Calculated properties

r²SCAN run on Ir₃Rh₃Cr₂ (#187) finished: unit-cell volume = 108.8 Å³, number of formula units Z = 1, volume per atom = 13.60 Å³
GGA-PBEsol run on HgBaO₂ (#166) (remark: doubtful) finished: conventional cell volume (hexagonal axes, 12 atoms) = 279.1 Å³, volume per atom = 23.26 Å³
r²SCAN run on Au₃Lu (#59) finished: unit cell volume (8 atoms) = 153.0 Å³
r²SCAN run on Ta₃Zr (#225) finished: conventional cell volume = 304.3 Å³, number of formula units Z = 4, volume per atom = 19.02 Å³
r²SCAN run on LiSnCl3 (R3c) finished: cell volume (hexagonal axes, 30 atoms) = 768.6 Å³
B3LYP run on Zn₁₆PO₁₅ (#8) finished: conventional cell volume = 814.1 Å³, number of atoms in the cell = 64
GGA-PBE run on ZrGeSi (Fdd2) finished: unit cell volume (24 atoms) = 419.3 Å³
HSE run on CuZn₄ (#139) finished: unit cell volume (10 atoms) = 141.7 Å³
GGA-PBE run on bcc elemental tantalum finished: unit cell volume (2 atoms) = 36.63 Å³, volume per atom = 18.32 Å³
r²SCAN run on AlCo₂Sc (#225) finished: cell volume = 207.9 Å³, number of formula units Z = 4
GGA-PBEsol run on In3Al2N2As3 (Imm2) finished: cell volume (Z = 2) = 403.4 Å³
r²SCAN run on Hg₃Mg₂STe₄ (#160) finished: cell volume (hexagonal axes) = 985.5 Å³, number of formula units Z = 3
GGA-PBEsol run on Ca₂Sr₂Rb₃CsAs₄ (#42) finished: unit cell volume (48 atoms) = 1756 Å³
r²SCAN run on SbInO3 (R3c) (remark: doubtful) finished: unit-cell volume (hexagonal axes) = 473.6 Å³, number of atoms in the cell = 30
r²SCAN run on CrGa₂S₄ (#82) finished: conventional cell volume (Z = 2) = 308.4 Å³
PET-MAD-S 1.6 (machine-learned potential) run on InScY₆N₈ (#10) finished: unit cell volume = 224.5 Å³, number of formula units Z = 1, volume per atom = 14.03 Å³
r²SCAN run on PbSn₃ (#122) finished: unit cell volume (16 atoms) = 463.4 Å³
GGA-PBE run on NiMnBaAs₂ (#129) finished: cell volume V (10 atoms) = 214.1 Å³, volume per atom = 21.41 Å³
r2SCAN+rVV10 run on Tl2MnTcCl6 (C2/m) finished: cell volume (Z = 2) = 472.6 Å³
r2SCAN+rVV10 run on Zn5CN2 (P1) finished: volume of the unit cell (80 atoms) = 1091 Å³
r²SCAN run on TaThLaO₆ (#36) finished: conventional cell volume (Z = 4) = 511.6 Å³
r²SCAN run on AuNi₃N (#65) finished: unit cell volume = 222.0 Å³, number of formula units Z = 4
GAM run on barium dioxide (BaO₂) (#63) (remark: doubtful: it relaxed to a cell whose proportions differ from the given one's by over 8%) finished: conventional cell volume = 259.5 Å³, number of atoms in the cell = 12, volume per atom = 21.62 Å³
r²SCAN run on CdB2GeO6 (R-3) finished: volume of the conventional unit cell (hexagonal axes) = 292.3 Å³, number of formula units Z = 3